Calculated properties

monoclinic Bi14O36Se5 [C2] | r2SCAN | upper bound on the polarization switching barrier 113 meV atom⁻¹ | upper limit on the depth of the polar energy well 113 meV atom⁻¹ | total-energy difference E(nonpolar reference) − E(polar) 113 meV atom⁻¹